Calculated properties

[PET-OMAD-S (machine-learned potential)] Al2 B3 P4 Sb1 [#160], with the lattice vectors of Al2B3P4As: lowest zone-centre optic mode frequency (negative when imaginary) = 60.38 1/cm
[r²SCAN] InGaS2 [P21/m]: lowest zone-centre optic mode frequency (negative when imaginary) = 35.47 1/cm
[GGA-PBEsol] Cs1 Sc1 Te2 [#40]: lowest zone-centre optic mode frequency (negative when imaginary) = 22.52 1/cm
[PET-MAD-S 1.6 (machine-learned potential)] Hf2 N3 Na1 [#164], (0001)-plane biaxial strain: +1%, cell clamped out of plane: lowest zone-centre optic mode frequency (negative when imaginary) = 66.18 1/cm
[GGA-PBEsol] F2 K1 Tl1 [#166]: lowest zone-centre optic mode frequency (negative when imaginary) = 41.22 1/cm, direction-averaged optical dielectric constant = 3.121, orientationally averaged refractive index in the long-wavelength limit = 1.767, birefringence n_∥ − n_⊥ relative to the optic axis = -0.153
[GGA-PBEsol] Al1 O6 Sc3 [#164]: lowest zone-centre optic mode frequency (negative when imaginary) = 89.55 1/cm, direction-averaged optical dielectric constant = 4.436, orientationally averaged refractive index in the long-wavelength limit = 2.106, birefringence n_∥ − n_⊥ relative to the optic axis = -0.044
[GFN1-xTB (tight binding)] As1 In5 N1 P3 [#44], -3% uniaxial strain parallel to [100]: lowest zone-centre optic mode frequency (negative when imaginary) = 20.92 1/cm
[GGA-PBEsol] CuYIn [P63/mmc]: lowest zone-centre optic mode frequency (negative when imaginary) = 35.91 1/cm
[HSE06] O1 Te3 Zn4 [#215]: lowest zone-centre optic mode frequency (negative when imaginary) = 64.32 1/cm
[r²SCAN+D3(BJ)] H1 I1 O1 Zr1 [#166], pressure: 4 GPa: lowest zone-centre optic mode frequency (negative when imaginary) = 63.66 1/cm
[SevenNet-0 (machine-learned potential)] KHF2 [R-3m]: lowest zone-centre optic mode frequency (negative when imaginary) = 121.8 1/cm
[BEEF-vdW] ZrCr2Mn [F-43m], on the lattice of TiCr2Mn: lowest zone-centre optic mode frequency (negative when imaginary) = 281.3 1/cm
[GGA-PBEsol] Ag1 Ru1 Ti1 Y1 [#99]: lowest zone-centre optic mode frequency (negative when imaginary) = 94.44 1/cm, phonon-induced electrical resistivity parallel to the basal plane at 300 K = 34.85 uOhm cm, ρ_ph(300 K) along c = 41.24 uOhm cm, electron-phonon coupling constant λ = 0.525, electronic MFP λ_e (T = 300 K) = 3.467 nm
[GGA-PBEsol] Ge2 O3 [#14]: lowest zone-centre optic mode frequency (negative when imaginary) = 92.97 1/cm, direction-averaged optical dielectric constant = 6.097, orientationally averaged refractive index in the long-wavelength limit = 2.469
[HISS] Ag1 La1 Se4 Sr2 [#10]: lowest zone-centre optic mode frequency (negative when imaginary) = -25.89 1/cm
[HSE06] Bi1 In4 N1 P2 [#156]: lowest zone-centre optic mode frequency (negative when imaginary) = 24.36 1/cm
[r²SCAN] CaCdSn [P63mc], on the lattice of SrCdSn: lowest zone-centre optic mode frequency (negative when imaginary) = 62.55 1/cm
[GGA-PBEsol] Ca2 Cd3 Se4 Te1 [#8], [100] axis strained by +2.25%, remaining dimensions unchanged: lowest zone-centre optic mode frequency (negative when imaginary) = 30.63 1/cm
[HSE06] NbAu [Pmma], on the lattice of NbPt: lowest zone-centre optic mode frequency (negative when imaginary) = 77.24 1/cm
[PET-OMat-S (machine-learned potential)] Ag3 Ti2 [#63]: lowest zone-centre optic mode frequency (negative when imaginary) = 79.42 1/cm
[CHGNet 0.3.0 (machine-learned potential)] Al1 Co1 Mn2 [#216], [110]–[001] shear strain: +3%: lowest zone-centre optic mode frequency (negative when imaginary) = 126.1 1/cm
[SevenNet-l3i5 (machine-learned potential)] Sn5S3Te2 [C2/m]: lowest zone-centre optic mode frequency (negative when imaginary) = -61.88 1/cm
[r²SCAN] Al1 As3 Ga3 N1 [#25]: lowest zone-centre optic mode frequency (negative when imaginary) = 68.44 1/cm
[PET-OMat-S (machine-learned potential)] Ce2 N2 S1 [#164]: lowest zone-centre optic mode frequency (negative when imaginary) = 113.4 1/cm
[GGA-PBEsol] As1 Cd4 Cs2 K2 P3 [#8], pressure: 1 GPa: lowest zone-centre optic mode frequency (negative when imaginary) = 39.56 1/cm
[GGA-PBEsol] As1 Be2 Li2 P1 [#99]: lowest zone-centre optic mode frequency (negative when imaginary) = 152.7 1/cm, direction-averaged optical dielectric constant = 8.836, orientationally averaged refractive index in the long-wavelength limit = 2.973
[GGA-PBEsol] Ag3 Hg2 [#12]: lowest zone-centre optic mode frequency (negative when imaginary) = 64.36 1/cm
[PET-OMat-S (machine-learned potential)] Ge6 Si3 Sn1 [#8]: lowest zone-centre optic mode frequency (negative when imaginary) = 65.06 1/cm
[SevenNet-l3i5 (machine-learned potential)] AuGaSn [F-43m]: lowest zone-centre optic mode frequency (negative when imaginary) = 63.15 1/cm
[GGA-PBEsol] rhombohedral BaTiO3 [R3m], +2.25% uniaxial strain along [11-20], other dimensions held: lowest zone-centre optic mode frequency (negative when imaginary) = 144.2 1/cm, direction-averaged optical dielectric constant = 5.831, orientationally averaged refractive index in the long-wavelength limit = 2.415 [observed: unstrained BaTiO3 (P4mm): electronic permittivity 5.8 (square of refractive index), refractive index 2.4 (average index)]
[HISS] Br4 Cu2 Zn1 [#111], pressure: 1.5 GPa: lowest zone-centre optic mode frequency (negative when imaginary) = 47.24 1/cm
[r²SCAN+D3(BJ)] indium antimonide (InSb) [#129]: lowest zone-centre optic mode frequency (negative when imaginary) = 48.08 1/cm